RhV2Se4 (C2/m) / r2SCAN meta-GGA / energy above hull 42 meV/atom / cohesive energy 4.38 eV/atom / states at Fermi level 0.44 per eV per atom / unenhanced Sommerfeld coefficient 7.28 mJ/(mol K²) / density 6.60 g/cm³